Formula  Space group  System  Method  Maximum phonon frequency at Γ (simulation cell) [cm⁻¹]
tetragonal GeO₄Ti  I4̄m2  1/1 superlattice  PBEsol  743.3